AgInGa (Pmmm, orthorhombic) by DFT (r2SCAN) => CIELAB lightness L* 89, a* -2, CIELAB b* -1, C*ab 2
P42/mnm MoO2(100) on F-43m GaSb(110) by r2SCAN+rVV10 => smallest cross-interface atomic separation 1.89 angstrom, interfacial dipole 0.30 eV
SrCl2F4 (Fddd) by PBE0 => mean atomic volume 17.8 Å3/atom
SrPbF6 (R-3), on the lattice of BaPbF6 by r2SCAN+D3(BJ) => electron effective mass 0.74 m0